DFT results

According to r2SCAN+rVV10, ZrGe₂ (010) on Bi₂TeO₅ (100) (remark: this method failed a lab check: work of separation) has an ideal work of separation of 1.22 J/m2.
According to r2SCAN+rVV10, LaInO₃ (100) on Ba₂MgWO₆ (110) has an ideal work of separation of 1.41 J/m2, a shortest distance across the interface of 2.33 angstrom and a potential step due to the interface dipole of -0.180 eV.
According to r2SCAN+rVV10, Zr(0001) on CaO(001) (rock salt structure) (remark: this method failed a lab check: a work of adhesion's change between two substrates) has an ideal work of separation of 1.14 J/m2, a work of adhesion W_ad (at most 2γ_metal) of 1.14 J/m2 and a contact angle of 114 °.
At the r2SCAN+rVV10 level, cubic CdSe (110) on AlInAs₂ (100) [zincblende (110)] shows an ideal work of separation of 1.43 J/m2, a shortest distance across the interface of 2.44 angstrom and a potential step due to the interface dipole of -0.132 eV.
At the r2SCAN+rVV10 level, Sr₃Sn₂O₇ (100) on RuS₂ (100) shows an ideal work of separation of 0.844 J/m2, a shortest distance across the interface of 2.85 angstrom and a potential step due to the interface dipole of -1.73 eV.
According to r2SCAN+rVV10, TiH₂ (101) on TiAl₃ (001) has an ideal work of separation of 3.01 J/m2, a shortest distance across the interface of 1.83 angstrom and a CPD of -0.36 eV.
At the r2SCAN+rVV10 level, I41/amd LuPO4(110) on Pm-3m BaSnO3(100) shows an ideal work of separation of 0.973 J/m2, a shortest distance across the interface of 2.08 angstrom and a potential step due to the interface dipole of 1.26 eV.
At the r2SCAN+rVV10 level, V₂AlC (0001) on SnSe (100) (Pnma) (remark: this method failed a lab check: work of separation) shows an ideal work of separation of 2.85 J/m2.
According to r2SCAN+rVV10, MnF₂ (110) on InGaSb₂ (100) [zincblende (110)] has an ideal work of separation of 0.43 J/m2, a shortest distance across the interface of 2.00 angstrom and a potential step due to the interface dipole of 0.84 eV.
According to r2SCAN+rVV10, W(110) on N-ended MoN(11−20) (δ-MoN structure) has an ideal work of separation of 3.75 J/m2, a work of adhesion W_ad (at most 2γ_metal) of 3.75 J/m2, a contact angle of 92.3 ° and a vertical distance across the interface of 1.21 angstrom.
According to r2SCAN+rVV10, Bi₂In₄S₉ (001) on CeO₂ (110) has an ideal work of separation of 1.16 J/m2, a shortest distance across the interface of 2.30 angstrom and a potential step due to the interface dipole of 1.89 eV.
At the r2SCAN+rVV10 level, Fm-3m CaO(100) on R-3c AlF3(10-14), fit 3 shows an ideal work of separation of 0.665 J/m2, a shortest distance across the interface of 1.80 angstrom and a potential step due to the interface dipole of -3.14 eV.
At the r2SCAN+rVV10 level, PdCu₃ (110) on GdAlO₃ (100) (remark: this method failed a lab check: work of separation) shows an ideal work of separation of 1.76 J/m2.
At the r2SCAN+rVV10 level, Rh (110) on BiFeO₃ (112̄0) (remark: this method failed a lab check: work of separation) shows an ideal work of separation of 2.24 J/m2.
According to r2SCAN+rVV10, Bi₂SiO₅ (100) on ZnGeP₂ (100) has an ideal work of separation of 1.46 J/m2 and a shortest distance across the interface of 1.82 angstrom.
At the r2SCAN+rVV10 level, Na (110) on W₂C (010) shows an ideal work of separation of 1.92 J/m2 and a shortest distance across the interface of 2.50 angstrom.
According to r2SCAN+rVV10, Nb (100) on Cs₂ZrCl₆ (100) (remark: this method failed a lab check: work of separation) has an ideal work of separation of 0.29 J/m2.
According to r2SCAN+rVV10, TmN (100) on ZnAs (100) has an ideal work of separation of 0.728 J/m2, a shortest distance across the interface of 1.98 angstrom and a potential step due to the interface dipole of -1.48 eV.
According to r2SCAN+rVV10, ZnAl₂O₄ (100) on SrTiO₃ (100), fit 2 has an ideal work of separation of 2.36 J/m2, a shortest distance across the interface of 1.87 angstrom and a potential step due to the interface dipole of 1.56 eV.
At the r2SCAN+rVV10 level, C2/m Ni3Sn4(100) on Pnma BaH2(001), fit 4 (remark: this method failed a lab check: work of separation) shows an ideal work of separation of 1.63 J/m2.
According to r2SCAN+rVV10, Ba₂ZnBi₂ (010) on SrO (100) has an ideal work of separation of 0.58 J/m2, a shortest distance across the interface of 2.77 angstrom and a potential step due to the interface dipole of 1.11 eV.
At the r2SCAN+rVV10 level, Im-3m Na(110) on P42/nmc Nb4O5(100) shows an ideal work of separation of 1.27 J/m2, a shortest distance across the interface of 2.22 angstrom and a CPD of -1.24 eV.
According to r2SCAN+rVV10, an Au (001) coating on Mo-terminated Mo₃Si (001) has an ideal work of separation of 3.36 J/m2, a work of adhesion W_ad (at most 2γ_metal) of 2.79 J/m2, a contact angle of 0 ° and a vertical distance across the interface of 1.33 angstrom.
According to r2SCAN+rVV10, La₄Ti₃O₁₂ (0001) on WSe₂ (0001) has an ideal work of separation of 0.50 J/m2, a shortest distance across the interface of 3.22 angstrom and a potential step due to the interface dipole of -0.28 eV.
At the r2SCAN+rVV10 level, ZnIn₂Te₄ (100) on CuInTe₂ (001) shows an ideal work of separation of 1.26 J/m2, a shortest distance across the interface of 2.56 angstrom and a potential step due to the interface dipole of -0.277 eV.
At the r2SCAN+rVV10 level, TiAl (101) on GaPO₄ (101̄0), fit 3 (remark: this method failed a lab check: work of separation) shows an ideal work of separation of 1.33 J/m2.
According to r2SCAN+rVV10, a Ni (111) coating on ThO₂ (110) (remark: this method failed a lab check: a work of adhesion's change between two substrates) has an ideal work of separation of 1.25 J/m2, a work of adhesion W_ad (at most 2γ_metal) of 1.25 J/m2 and a contact angle of 120 °. Measurements on Ni on ThO2 find a work of adhesion of 1.1 J/m² (1473 K, solid metal, equilibrium particle profile).
According to r2SCAN+rVV10, Te₃SeO₈ (001) on HfS₂ (0001) has an ideal work of separation of 0.218 J/m2, a shortest distance across the interface of 3.11 angstrom and a potential step due to the interface dipole of -0.00566 eV.
According to r2SCAN+rVV10, SrO (100) on AlAs (100) has an ideal work of separation of 1.31 J/m2, a shortest distance across the interface of 1.78 angstrom and a potential step due to the interface dipole of -3.70 eV.
According to r2SCAN+rVV10, a Ca (111) coating on OsB₂ (110) (remark: this method failed its lab check) has an ideal work of separation of 2.94 J/m2, a work of adhesion W_ad (at most 2γ_metal) of 1.12 J/m2 and a contact angle of 0 °.
According to r2SCAN+rVV10, WSi₂ (001) on TiO (201̄) has an ideal work of separation of 2.88 J/m2, a shortest distance across the interface of 2.48 angstrom and a CPD of 1.85 eV.
According to r2SCAN+rVV10, hexagonal MoS₂ (0001) on ZnO (0001)B, fit 2 has an ideal work of separation of 0.679 J/m2 and a shortest distance across the interface of 2.27 angstrom.